DFT results

Formula & Symmetry & Case & Functional & Remark & Result \\
\hline
CoIrSb$_{2}$Ti$_{2}$ & Pm & - & HSE06 & - & theoretical min. direct gap 1.43 eV; theoretical energy gap including spin-orbit interaction 1.19 eV; theoretical E$_{g}$^dir (with SOC) 1.35 eV \\
Pm-3m ScPt3(110) on Fm-3m CdO(100) & - & - & r2SCAN+rVV10 & this method failed a lab check: work of separation & work of separation 1.94 J m⁻² \\
CdGa4Sb4Se & R3m & Ga on Cd's site & HSE06 & - & donor level (+/0) above E$_{v}$ 0.80 eV; donor level (+/0) below E$_{c}$ 0.00 eV \\
C12H4N4S3 & Pna21 & at 4.5 GPa & HSE06+D3(BJ) & - & theoretical E$_{g}$ (direct) 1.728 eV \\
Ba$_{2}$F$_{8}$RbV & P2/m & - & HSE06 & - & magnitude of the largest V magnetic moment within atomic spheres 1.55 μ_B \\
Y4IrAl3 & Pmm2 & - & r²SCAN & - & bulk modulus −V(∂P/∂V) 67.4 GPa \\
Cu6TaNbS8 & P-4m2 & electrons & HSE06 + spin-orbit coupling & - & Seebeck coefficient (1e+18 cm⁻³ doping, 600 K) -681 uV/K; Seebeck coefficient (1e+19 cm⁻³ doping, 600 K) -483 uV/K; Seebeck coefficient (1e+20 cm⁻³ doping, 600 K) -290 uV/K; Seebeck coefficient (1e+21 cm⁻³ doping, 600 K) -118 uV/K \\
silver aluminum sulfide (101) on germanium(110) & - & - & r2SCAN+rVV10 & - & work of separation 1.05 J m⁻²; shortest nearest-neighbour distance across the interface 2.33 Å; interface dipole potential 0.30 eV \\